At the r2SCAN level, Zn2Ga (space group #62) shows a free-carrier plasma frequency of 8.32 eV, an rms band velocity at the Fermi level of 13.7 ×10⁵ m/s, a product of electrical resistivity ρ and carrier mean free path λ of 10.4 ×10⁻¹⁶ Ω m², a plasma frequency along the direction where it is lowest of 6.08 eV, a ħω_p (max) of 9.31 eV and a ρλ product along the best axis of 8.43 ×10⁻¹⁶ Ω m². At the r2SCAN level, a film of crystalline Mo3TiC4 on amorphous Al2O3 (remark: a learned potential made the glass) shows a work function of the separated electrode of 4.074 eV and a work of separation W_sep without relaxation of 0.867 J m⁻².